PBE gives ordered ZnSe$_{0.75}$Te$_{0.25}$ (space group Cm, No. 8) a unit cell volume (16 atoms) of 404.4 Å³.

HSE12+SOC gives hexagonal WC (space group P$\bar{6}$m2, No. 187) a unit cell volume of 20.48 Å³, a number of formula units Z of 1 and a volume per atom of 10.24 Å³.

LDA predicts that CoNiTaSi (space group P4mm) has a unit cell volume of 48.23 Å³, a number of atoms in the cell of 4 and a volume per atom of 12.06 Å³.

CHGNet 0.3.0 (machine-learned potential) predicts that Co1 Ni1 O3 (space group R$\bar{3}$, No. 148) has a unit cell volume (hexagonal axes, 30 atoms) of 283.2 Å³.

PET-OMat-S+D3(BJ) (machine-learned potential) gives PbCdBr2I2 (space group C2/m) a unit cell volume of 426.0 Å³, a number of atoms in the cell of 12 and a volume per atom of 35.50 Å³.

r2SCAN-L predicts that Mo2 Ni1 W1 (space group P4/mmm, No. 123) has a unit cell volume of 58.32 Å³, a number of atoms in the cell of 4 and a volume per atom of 14.58 Å³.

HSE06 predicts that Ca1 Se1 (space group P6$_{3}$/mmc, No. 194) has a unit cell volume (Z = 2) of 128.3 Å³ and a volume per atom of 32.08 Å³.

r2SCAN+rVV10 predicts that Bi1 Mg1 Sb1 Sr1 (space group P4/nmm, No. 129) has a unit cell volume of 246.1 Å³ and a number of atoms in the cell of 8.

PET-OMAD-S (machine-learned potential) predicts that Sr4Se3 (space group C2/m) has a unit cell volume of 469.5 Å³ and a number of formula units Z of 2.

HSE06 predicts that F3 Pb1 (space group Fm$\bar{3}$m, No. 225) has a unit cell volume of 732.3 Å³, a number of atoms in the cell of 32 and a volume per atom of 22.88 Å³.

r2SCAN gives Ti3Ir3Al2 (space group R3m) a unit cell volume (hexagonal axes, 24 atoms) of 349.7 Å³ and a volume per atom of 14.57 Å³.

r2SCAN predicts that B16 Hg2 Ta3 V6 (space group Immm, No. 71) has a unit cell volume of 513.0 Å³ and a number of formula units Z of 2.

r2SCAN gives Sc4Zr3TiIn4 (space group C2/m) a unit cell volume of 536.4 Å³ and a number of atoms in the cell of 24.

r2SCAN gives B2 C1 Hf1 Ta1 (space group R3m, No. 160) a unit cell volume (hexagonal axes) of 156.0 Å³ and a number of atoms in the cell of 15.

r2SCAN gives TiPdPb (space group F-43m) a unit cell volume of 247.1 Å³ and a number of atoms in the cell of 12.

r2SCAN predicts that Al1 Co1 Ni1 Si2 (space group Cm, No. 8) has a unit cell volume of 122.5 Å³, a number of formula units Z of 2 and a volume per atom of 12.25 Å³.

HSE06 predicts that Al1 Ni7 (space group I4/mmm, No. 139) (remark: doubtful) has a unit cell volume (16 atoms) of 176.7 Å³.

r2SCAN gives Cu2 Fe1 In4 (space group I4/mmm, No. 139) (remark: not the ground state) a unit cell volume of 256.6 Å³ and a number of formula units Z of 2.

r2SCAN gives Sc3WO7 (space group C2221) a unit cell volume (Z = 4) of 501.2 Å³ and a volume per atom of 11.39 Å³.

r2SCAN gives Na2Pd3Si (space group R-3m) a unit cell volume (hexagonal axes) of 302.0 Å³, a number of formula units Z of 3 and a volume per atom of 16.78 Å³.

r2SCAN predicts that Pb1 Pt1 Te1 (space group P2$_{1}$3, No. 198) has a unit cell volume of 296.9 Å³, a number of formula units Z of 4 and a volume per atom of 24.74 Å³.

HSE06+D3(BJ) gives Se2 Zr1 (space group R$\bar{3}$m, No. 166) a unit cell volume (hexagonal axes, Z = 3) of 220.5 Å³.

HSE06 gives In1 Se2 Y1 (space group R3m, No. 160) a unit cell volume (hexagonal axes, 12 atoms) of 346.8 Å³.

r2SCAN gives YPd5As (space group P4/mmm) a unit cell volume of 119.0 Å³ and a number of atoms in the cell of 7.